DFT results

crystal; space group; method; result
Hf5Al2C3; R-3m; r2SCAN; "DOS(EF) (with SOC) 0.24 per eV per atom; cohesive energy with SOC 6.86 eV atom⁻¹"
RuPtAl2; P4/mmm; r2SCAN; "DOS(EF) (with SOC) 0.14 per eV per atom; cohesive energy with SOC 5.60 eV atom⁻¹"
PdPt2Zn; P4/mmm; r2SCAN; DOS(EF) (with SOC) 0.67 per eV per atom
Ta5RhIr4; P4/mmm; r2SCAN; "DOS(EF) (with SOC) 0.71 per eV per atom; cohesive energy with SOC 7.46 eV atom⁻¹"
Pd7InAs2Te2; I4/mmm; r2SCAN; DOS(EF) (with SOC) 0.27 per eV per atom
Sc2AuZn; P4/mmm; r2SCAN; DOS(EF) (with SOC) 0.54 per eV per atom
Nb5Pd4Pt; P4/mmm; r2SCAN; DOS(EF) (with SOC) 0.72 per eV per atom
ZrNiIrZn; I-4m2; r2SCAN; "DOS(EF) (with SOC) 0.32 per eV per atom; cohesive energy with SOC 5.07 eV atom⁻¹"
CuSn2; Pnma; r2SCAN; DOS(EF) (with SOC) 0.37 per eV per atom
Pd8Pt; I4/mmm; r2SCAN; DOS(EF) (with SOC) 1.61 per eV per atom
Th3P4-type U3As4; -; r2SCAN; DOS(EF) (with SOC) 0.60 per eV per atom
TaNb3C2As2; P3m1; r2SCAN; DOS(EF) (with SOC) 0.33 per eV per atom